compound	space group	case	method	remark	result
trigonal CdHgMgS3	P3m1, no. 156	-	mTASK	-	calculated widest gap in the density of states around EF 1.947 eV; calculated energy separation between the highest filled and lowest empty states 1.947 eV
tetragonal CrH5Rb2	P4/mmm, no. 123	Ni dopant on a Cr site, 1 out of 4	HSE06	not the ground state	calculated widest gap in the density of states around EF 2.892 eV; calculated energy separation between the highest filled and lowest empty states 2.892 eV; net μ_spin per cell 10 μB; maximum spin magnetic moment on a single atom 2.505 μB
orthorhombic NbO5V	Pnma, no. 62	Zr dopant on a vanadium site, 1 out of 4	r2SCAN	-	calculated widest gap in the density of states around EF 2.176 eV; calculated energy separation between the highest filled and lowest empty states 0.000 eV
AgFeZr2F11	C2/m	Lu substituting for Zr, 1 in 4	MN15	doubtful	calculated widest gap in the density of states around EF 2.337 eV